We ran r2SCAN+rVV10 on SnTaTe2 (space group P-6m2) and found that its principal component of the electric field gradient at the tellurium site is 4.07 ×10²¹ V/m² and its (Vxx − Vyy)/Vzz at the Te site is 0.00. When CaAu8Al4 (space group I4/mmm) is calculated with r2SCAN meta-GGA, the principal component of the electric field gradient at the calcium site is 2.51 ×10²¹ V/m², the (Vxx − Vyy)/Vzz at the Ca site is 0.00, the abs(CQ) for Ca is 2.48 MHz, the highest Ca NQR frequency is 0.531 MHz, the principal component of the electric field gradient at the aluminum site is 1.13 ×10²¹ V/m² and the (Vxx − Vyy)/Vzz at the Al site is 0.47. We ran r2SCAN meta-GGA on Li2HfSe2S (space group Immm) and found that its principal component of the electric field gradient at the lithium site is -0.068 ×10²¹ V/m², its (Vxx − Vyy)/Vzz at the Li site is 0.34, its abs(CQ) for Li is 0.066 MHz, its highest Li NQR frequency is 0.033 MHz, its principal component of the electric field gradient at the hafnium site is 8.79 ×10²¹ V/m² and its (Vxx − Vyy)/Vzz at the Hf site is 0.47. We ran r2SCAN meta-GGA on CaAu2Sn (space group P63/mmc) and found that its principal component of the electric field gradient at the calcium site is -0.23 ×10²¹ V/m², its (Vxx − Vyy)/Vzz at the Ca site is 0.00, its abs(CQ) for Ca is 0.231 MHz, its highest Ca NQR frequency is 0.050 MHz, its principal component of the electric field gradient at the tin site is 9.13 ×10²¹ V/m² and its (Vxx − Vyy)/Vzz at the Sn site is 0.00. We ran r2SCAN meta-GGA on LaY2Cu6 (space group P6/mmm) and found that its principal component of the electric field gradient at the lanthanum site is 4.27 ×10²¹ V/m², its (Vxx − Vyy)/Vzz at the La site is 0.00, its abs(CQ) for La is 21.3 MHz, its highest La NQR frequency is 4.56 MHz, its principal component of the electric field gradient at the yttrium site is -2.98 ×10²¹ V/m² and its (Vxx − Vyy)/Vzz at the Y site is 0.00. When Sr6Zn5Al (space group Cmmm) is calculated with r2SCAN meta-GGA, the principal component of the electric field gradient at the aluminum site is -0.26 ×10²¹ V/m², the (Vxx − Vyy)/Vzz at the Al site is 0.73, the abs(CQ) for Al is 0.911 MHz and the highest Al NQR frequency is 0.252 MHz. We ran r2SCAN+rVV10 on C18H10N4O4Zn (space group P-1) and found that its principal component of the electric field gradient at the zinc site is 3.46 ×10²¹ V/m², its (Vxx − Vyy)/Vzz at the Zn site is 0.22, its abs(CQ) for Zn is 10.2 MHz and its highest Zn NQR frequency is 3.04 MHz. We ran r2SCAN+rVV10 on Ca6As2PN (space group P2_1/c) and found that its principal component of the electric field gradient at the arsenic site is -3.44 ×10²¹ V/m², its (Vxx − Vyy)/Vzz at the As site is 0.27, its abs(CQ) for As is 25.9 MHz, its highest As NQR frequency is 13.1 MHz, its principal component of the electric field gradient at the phosphorus site is 1.98 ×10²¹ V/m² and its (Vxx − Vyy)/Vzz at the P site is 0.86.